Computed values

Calculations on a (100) slab of beta-potassium chromate (top layer KO, then K) with r2SCAN yield a shift of the outer O atoms toward the vacuum, relative to the slab midplane of -0.22 Å and a shift of the outer K atoms toward the vacuum, relative to the slab midplane of -0.31 Å.
Calculations on a (130) slab of InSc<sub>6</sub>S<sub>4</sub> in Cmcm, no. 63 (top layer a half layer of In, then Sc) with r2SCAN yield a shift of the outer In atoms toward the vacuum, relative to the slab midplane of -0.03 Å.
With r2SCAN+U, we obtain for the (010) surface of Co3Cr4(PO4)6 in P-1 (ending in CrO3 over P) a shift of the outer Cr atoms toward the vacuum, relative to the slab midplane of -0.16 Å.
With r2SCAN, we obtain for a (011) slab of GaInBa<sub>2</sub>O<sub>5</sub> in Imma, no. 74 (top layer a half layer of In, then O) a shift of the outer In atoms toward the vacuum, relative to the slab midplane of -0.57 Å.
With r2SCAN, we obtain for a (001) slab of Pd<sub>4</sub>Ca<sub>4</sub>Si<sub>3</sub> in C2/c, no. 15 (top layer a half layer of Si, then CaPd) a shift of the outer Si atoms toward the vacuum, relative to the slab midplane of -0.29 Å.
Calculations on a (100) slab of Co<sub>2</sub>Ho<sub>3</sub>Ge<sub>3</sub> in Cmcm, no. 63 (top layer Co2Ho3Ge3, then Co2Ho3Ge3) with r2SCAN yield a shift of the outer Ho atoms toward the vacuum, relative to the slab midplane of -0.05 Å and a shift of the outer Co atoms toward the vacuum, relative to the slab midplane of -0.08 Å.
With r2SCAN, we obtain for a (100) slab of NiZrP<sub>2</sub> in P4/nmm, no. 129 (top layer NiZrP2, then NiZrP2) a shift of the outer Zr atoms toward the vacuum, relative to the slab midplane of -0.27 Å, a shift of the outer Ni atoms toward the vacuum, relative to the slab midplane of -0.11 Å and a shift of the outer P atoms toward the vacuum, relative to the slab midplane of 0.08 Å.
With r2SCAN, we obtain for a (111) slab of L21 AlVNi<sub>2</sub> (top layer a half layer of Al, then Ni) a shift of the outer Al atoms toward the vacuum, relative to the slab midplane of -0.19 Å.
Calculations on a (010) slab of Mg<sub>2</sub>V<sub>2</sub>O<sub>7</sub> (magnesium pyrovanadate) in P-1, no. 2 (top layer O, then O, O and Mg<sub>2</sub>V) with r2SCAN yield a shift of the outer O atoms toward the vacuum, relative to the slab midplane of 0.07 Å.
Calculations on a (010) slab of AgAsS in Pnma, no. 62 (top layer AgAsS, then AgAsS) with r2SCAN yield a shift of the outer Ag atoms toward the vacuum, relative to the slab midplane of -0.66 Å, a shift of the outer As atoms toward the vacuum, relative to the slab midplane of 0.00 Å and a shift of the outer S atoms toward the vacuum, relative to the slab midplane of 0.05 Å.
With r2SCAN, we obtain for a (100) slab of Ru<sub>3</sub>Zr<sub>2</sub>Sc in P4/mmm, no. 123 (top layer a half layer of Ru, then ScZr<sub>2</sub>) a shift of the outer Ru atoms toward the vacuum, relative to the slab midplane of -0.37 Å.
Calculations on a (10-11) slab of Ba<sub>3</sub>TeS<sub>2</sub> in P-3m1, no. 164 (top layer a half layer of Te, then Ba) with r2SCAN+rVV10 yield a shift of the outer Te atoms toward the vacuum, relative to the slab midplane of 0.30 Å.